- RhInSn2 in Cmce: r²SCAN cell volume V 710.1 Å³, number of formula units Z 8, volume per atom 22.19 Å³
- TiNbMn2 in P4/mmm: r²SCAN cell volume V 54.92 Å³, number of formula units Z 1
- Ga₃SiCP₂N in Pm: PET-OMat-S (machine-learned potential) cell volume V 123.2 Å³, number of atoms in the cell 8
- LiPbN in P6₃mc: vdW-DF-cx cell volume V 101.7 Å³, number of formula units Z 2
- Al₄NP₃ in R3m: GGA-PBEsol cell volume V (hexagonal axes, 24 atoms) 426.5 Å³
- Co₂Ni₆Cu₂H₅ in Cmmm: r²SCAN cell volume V 492.0 Å³, number of formula units Z 4
- Pb₂ZnBr₆ in I4/mmm: DFT-LDA cell volume V 471.3 Å³, number of atoms in the cell 18
- Mg₂Pt₂TiMnO₈ in C2/m: GGA-PBEsol cell volume V 336.8 Å³, number of atoms in the cell 28